DFT results

compound; symmetry; functional; remark; result
CaRu2Ga3; #191; PBEsol+DMFT; -; Sommerfeld coefficient 15.012 mJ/(mol K²)
a-Sn–Mg–O (25.9 at.% Sn, 11.1 at.% Mg and 63 at.% O); -; r²SCAN+rVV10; a learned potential made the glass; "S_vib at T = 300 K 2.27 k_B per atom; zero-point energy 69.4 meV atom⁻¹"